Formula, Space group, Functional, Remark, "Energy of mixing ΔE_mix (reference states: AlTaS4 and AlTaSe4, both in space group P2/m) [meV per atom]"
Al1 S2 Se2 Ta1, No. 2, OFR2, doubtful: it includes the strain energy of another functional's geometry, 5.212